First-principles data

Cd2Hg6S7Se (space group Cm); PET-OMAD-S (machine-learned potential); unit cell volume: 818.7 Å³; number of formula units Z: 2; volume per atom: 25.58 Å³
BeCu2Se4Si (space group Pc); r2SCAN; unit-cell volume (Z = 2): 315.0 Å³; volume per atom: 19.69 Å³
Al2InN4Sc (space group R3m); PBEsol; unit cell volume (hexagonal axes): 242.7 Å³; number of formula units Z: 3; volume per atom: 10.11 Å³
Fe7Pt (space group Im-3m); HSE06; volume of the conventional unit cell (Z = 2): 203.9 Å³
WCl4 (tungsten(IV) chloride) (space group C2/m); rev-vdW-DF2; cell volume V (Z = 4): 457.7 Å³
O6SrTi2Zn (space group C2/c); r2SCAN; volume of the conventional unit cell: 580.0 Å³; number of atoms in the cell: 40
BiCd2O6Y (space group R3); LDA; cell volume (hexagonal axes): 404.9 Å³; number of atoms in the cell: 30
GaAl4P5 (space group I-4); PET-OMAD-S+D3(BJ) (machine-learned potential); unit cell volume: 397.7 Å³; number of formula units Z: 2
AsBeNa (space group P63/mmc); r2SCAN+rVV10; conventional cell volume: 110.6 Å³; number of atoms in the cell: 6
In2P2Sr (space group R-3m); PET-OMAD-S (machine-learned potential); volume of the conventional unit cell (hexagonal axes, Z = 3): 385.9 Å³; volume per atom: 25.73 Å³
alpha-ZrSi (space group Pnma); PBE; cell volume (Z = 4): 141.7 Å³
CuPt-ordered InAlP2 (space group R3m); GFN1-xTB (tight binding); unit cell volume (hexagonal axes, 12 atoms): 285.5 Å³; volume per atom: 23.79 Å³
GaInPoSe2 (space group Cc); r2SCAN; volume of the unit cell (20 atoms): 651.5 Å³
BePb3S2Te2 (space group R3m); r2SCAN; unit cell volume (hexagonal axes): 802.7 Å³; number of atoms in the cell: 24; volume per atom: 33.45 Å³
InNbO4 (indium orthoniobate) (space group I-4m2); AM05; conventional cell volume (Z = 2): 170.3 Å³
CrTe4TiV (space group Cm); r2SCAN; conventional cell volume: 350.6 Å³; number of atoms in the cell: 14; volume per atom: 25.04 Å³
CrLiSe2 (space group Pnnm); r2SCAN; cell volume (Z = 2): 141.3 Å³
InLiPtZr (space group P4/nmm); vdW-DF; conventional cell volume (Z = 2): 157.7 Å³
CoO4SrY (space group I4mm); PBEsol; unit cell volume: 162.3 Å³; number of formula units Z: 2; volume per atom: 11.59 Å³
BaSr3Pt4Te4 (space group C2/m); r2SCAN; unit cell volume: 653.7 Å³; number of atoms in the cell: 24
KNa2RbS3SeZr (space group Cm); MACE-MPA-0 (machine-learned potential) (remark: doubtful: the cells may differ in a second way, such as a distortion that only some of them made, so their differences needn't come from the stated change); unit cell volume: 645.7 Å³; number of atoms in the cell: 18
InSe4Ta2 (space group Imm2); r2SCAN+rVV10; unit cell volume (14 atoms): 340.9 Å³; volume per atom: 24.35 Å³
cubic trihafnium tetranitride; HISS; cell volume V (Z = 4): 298.3 Å³
BiGaNaSb3 (space group Pnma); r2SCAN+rVV10; unit cell volume (Z = 4): 734.6 Å³; volume per atom: 30.61 Å³